Computed values

rhombohedral As2GeS4 (R-3m, #166) was studied in LDA, where its unit cell volume (hexagonal axes) equals 397.8 Å³ and its number of atoms in the cell equals 21.
Within rVV10, NiAs-type TiSe (P63/mmc) is found to have a unit cell volume of 71.43 Å³ and a number of formula units Z of 2.
Within r2SCAN+SOC, RuTi4Al5 (P4/mmm) is found to have a unit cell volume of 156.5 Å³, a number of formula units Z of 1 and a volume per atom of 15.65 Å³.
orthorhombic Co3Ge4NiTi2 (C222, #21) was studied in PBEsol, where its unit cell volume (20 atoms) equals 271.2 Å³.